First-principles data

r2SCAN+D3(BJ) predicts that phosphorus(III) oxide (P₂O₃) in No. 11 has a conventional cell volume of 293.3 Å³ and a number of formula units Z of 4.

RPBE gives Si5Ge3 in P-43m a unit cell volume of 174.9 Å³ and a number of formula units Z of 1.

r2SCAN predicts that La₂Mn₃Cu₉P₇ in No. 174 has a unit-cell volume (21 atoms) of 310.6 Å³.

r2SCAN+rVV10 gives K₂Cu₂Te₅ in No. 63 a volume of the unit cell (Z = 4) of 1043 Å³.

PET-MAD-S 1.6 (machine-learned potential) gives SnGeSc4S8 in R3m a unit-cell volume (hexagonal axes) of 976.3 Å³, a number of formula units Z of 3 and a volume per atom of 23.24 Å³.

PBE0 predicts that LiHSe in Ama2 has a cell volume (Z = 4) of 220.6 Å³ and a volume per atom of 18.38 Å³.

HSE06 gives Ba₃Sr₉Bi₄Br₁₂ in No. 47 a unit cell volume (28 atoms) of 1144 Å³ and a volume per atom of 40.86 Å³.

r2SCAN gives Ba₂Pd₄Sn₃Sb in No. 115 a unit cell volume (Z = 1) of 246.3 Å³.

SevenNet-l3i5 (machine-learned potential) gives D022-TiGa₃ in No. 139 a unit cell volume (Z = 2) of 127.6 Å³.

r2SCAN gives Li₂PtGa in No. 216 a unit cell volume (Z = 4) of 217.4 Å³ and a volume per atom of 13.59 Å³.

PBE+U gives zinc manganese oxide (ZnMn₂O₄) in No. 141 a unit cell volume (28 atoms) of 317.0 Å³.

r2SCAN+U gives Sr3BiFe4O12 in Pmm2 a cell volume V (20 atoms) of 234.0 Å³.